formula & space group & method & result \\
\hline
Cs2MoO4 & Fd-3m & r2SCAN & unit-cell volume 1261 Å³; number of atoms in the cell 56 \\
BaCa₂O₃ & No. 164 & r2SCAN & unit-cell volume 96.30 Å³; number of formula units Z 1 \\
CaMgLaAg & No. 216 & PBEsol & unit-cell volume (16 atoms) 436.5 Å³ \\
Ta3W2Rh & P4/mmm & r²SCAN+D3(BJ)-ATM & unit-cell volume 98.67 Å³; number of atoms in the cell 6 \\
KCaInSe₃ & No. 63 & r²SCAN+rVV10 & unit-cell volume (Z = 4) 711.6 Å³ \\
Tl₂AlH₅ & No. 123 & PET-OMAD-S (machine-learned potential) & unit-cell volume 117.4 Å³; number of formula units Z 1 \\
Pt8In & I4/mmm & PBEsol & unit-cell volume (Z = 2) 277.5 Å³ \\
Rb₅O₂ & No. 12 & r²SCAN+rVV10 & unit-cell volume (Z = 2) 601.2 Å³ \\